DFT results

crystal; space group; system; theory; result
α-alumina; R-3c, #167; p-type conduction; PBEsol on HSE06 bands+SOC; "drift mobility at 300 K 10 cm²/(V s); 300 K thermoelectric weighted mobility (μW) 98 cm²/(V s); diffusivity at 300 K 0.26 cm²/s; momentum relaxation time at 300 K 20 fs; relative contribution of the acoustic branches to electrical resistivity (nearest 5%) 15; 300 K effective mass for conductivity calculations 3.5 m₀"
Cr2CeRbO8; C2/m, #12; -; r2SCAN+U; mh* (∥ b) 2.5 m₀
TcHF6; P-1, #2; -; r2SCAN+rVV10; "effective hole mass 8° away from the [111] direction 4.5 m₀; effective hole mass 7° away from the [1−10] direction 13 m₀; effective hole mass 3° away from the [11−1] direction 45 m₀"
Co2Eu2GeC; Immm, #71; -; DFT (r2SCAN); theoretical VBM–CBM gap 0.00 eV
Au2NiTe2; Ibam, #72; -; DFT (r2SCAN); density of states at the Fermi level with spin-orbit coupling 0.61 per eV per atom
CrAs2Se6; R3; -; PBEsol+DMFT; "maximum PM-phase persistent d-shell moment 3.015 Bohr magnetons; instantaneous d-shell moment (maximum over sites) 3.289 Bohr magnetons"
TcFrF8; P4/nmm, #129; -; r2SCAN shifted to the HSE06 gap; "zero-frequency electronic refractive index 1.77; high-frequency dielectric constant 3.13; refractive index at 589 nm 1.83; birefringence in the long-wavelength limit 0.034; 589 nm birefringence 0.022; direct absorption edge (α = 1 μm⁻¹) 3.03 eV"
AgCu3; P4/nmm, #129; -; DFT (r2SCAN); "electron-phonon coupling strength 0.16; percentage of the electron-phonon coupling constant λ from the three lowest branches 27 %; SC transition temperature (Tc) 0.00 K; anisotropic superconducting transition temperature 0.00 K; Sommerfeld constant γ including the electron-phonon factor (1 + λ) 3.0 mJ/(K² mol of formula units); total DOS at the Fermi level (both spins) 0.28 per eV per atom"